First-principles data

NbNi14Sn [P4/mmm] / DFT-r2SCAN / states at the Fermi level per eV per atom of its element (Nb 4d): 0.54 / states at the Fermi level per eV per atom of its element (Ni 3d): 0.87 / states at the Fermi level per eV per atom of its element (Sn 5s): 0.028 / states at the Fermi level per eV per atom of its element (Sn 5p): 0.29
film of ScPtSb(110) on AgInO2(01-12), lattice match 2 / r2SCAN+rVV10 / work of separation: 1.40 J/m² / shortest distance across: 1.97 Å / interface dipole: -0.504 eV
PbGeSi4 [Cm] / r2SCAN+rVV10 / computed band gap: 0.15 eV
C24H20Mn3N10O10 [P-1] / r2SCAN with spin–orbit coupling / spin magnetisation: 0.09 T
V3InN [Pm-3m] / DFT-r2SCAN / density: 6.93 g/cm³ / energy above competing phases: 114 meV/atom / cohesive energy: 4.82 eV/atom / states at Fermi level: 0.71 per eV per atom
CsK2AgCl4 [Cmcm] / r2SCAN+rVV10 / energy above hull: 21 meV/atom / cohesive energy: 3.26 eV/atom / density: 3.05 g/cm³
SrSc2S4 [Pnma], n-type carriers / HSE06 with spin–orbit coupling / highest power factor over relaxation time (300 K): 4.0 ×10¹⁰ W/(m K² s) / highest power factor over relaxation time (600 K): 11 ×10¹⁰ W/(m K² s) / highest power factor over relaxation time (900 K): 19 ×10¹⁰ W/(m K² s)
film of Pt(111) on SnO2(101) / r2SCAN+rVV10 / shortest distance across: 2.02 Å / interface dipole: -0.58 eV
GdIrCu [Imma] / DFT-r2SCAN / absorption of a small sphere in water (400 to 700 nm): 13 μm²/μm³ / absorption of a small sphere in water (700 to 1350 nm): 4.3 μm²/μm³
Y5ZrIr6 [Immm] / DFT-r2SCAN / resistivity times mean free path along worst axis: 24.1 ×10⁻¹⁶ Ω m²
RbSrBi [P4/nmm] / DD-RSH-CAM / computed band gap: 1.35 eV
Na2TlAgCl6 [R3] / r2SCAN+rVV10 / energy above hull: 0.0 meV/atom / cohesive energy: 2.94 eV/atom / density: 3.86 g/cm³ / formation energy with spin-orbit coupling: -1.361 eV/atom
Sc4RhPt2Zn [R-3m] / DFT-r2SCAN / mean Bader basin volume (Sc): 10.5 Å³ / mean Bader basin volume (Rh): 23.2 Å³ / mean Bader basin volume (Pt): 28.0 Å³ / mean Bader basin volume (Zn): 19.4 Å³
RhBO3(10-14) slab [R-3c], top layer O, then RhBO / DFT-r2SCAN / outer atoms move out from slab middle (O): -0.03 Å
CdSiSb2 [I-42d], (103) surface / r2SCAN+rVV10 / surface energy: 0.66 J/m²
MgIn2SeS2Te [P1], on the lattice of MgGa2SeS2Te / DFT-PBEsol / lowest optical phonon at the zone centre (negative if imaginary): 58.15 cm⁻¹